Q: What does r²SCAN give for KErP2S7 (space group P2_1/c, #14)?
A: The shear modulus is 12.7 GPa, the Young's modulus is 32.4 GPa, the Poisson ratio is 0.27, the density is 3.09 g/cm³, the hydrostatic bulk modulus is 23.0 GPa and the universal anisotropy index is 1.0.